First-principles data

When BaPd4P4 (I4/m, #87) is calculated with r2SCAN meta-GGA, the total magnetic moment per atom is 0.00 μB/atom.